Simulation summary

When Ga on N's site in Mg2GaPN4 in Pmn21 (site 4b at 0.22 0.81 0.09) is calculated with r2SCAN with HSE06 band edges (remark: further charges may be stable), the PL band width W(300 K) for hole capture by the 0 state is 0.52 eV. When Mg on the La site in scheelite-type LaAsO$_4$ is calculated with r2SCAN with HSE06 band edges, the emission linewidth at 300 K for electron capture by the 0 charge state is 0.72 eV. When Sb on the Sn site in SnTe$_3$O$_8$ in No. 206 is calculated with r2SCAN with HSE06 band edges, the PL band width W(300 K) for hole capture by the -1 state is 0.68 eV. When Zn on Se's site in MgZn3Se4 in I-42m is calculated with r2SCAN with HSE06 band edges, the PL band width W(300 K) for hole capture by the +1 state is 0.43 eV. When La on Al's site in wurtzite AlN in P63mc is calculated with r2SCAN with HSE06 band edges (remark: further charges may be stable), the emission linewidth at 300 K for electron capture by the +1 charge state is 0.55 eV. When Ni on the Zn site in cubic ZnIn$_2$S$_4$ in No. 227 is calculated with r2SCAN with HSE06 band edges, the emission linewidth at 300 K for electron capture by the +1 charge state is 0.32 eV. When Mg on the In site in Sr$_3$InRhO$_6$ in No. 167 is calculated with r2SCAN with HSE06 band edges (remark: further charges may be stable), the emission linewidth at 300 K for electron capture by the 0 charge state is 0.53 eV. We ran r2SCAN with HSE06 band edges on Mg on the Al site in beta-Al$_2$TiO$_5$ in No. 63 and found that its emission linewidth at 300 K for electron capture by the 0 charge state is 0.82 eV.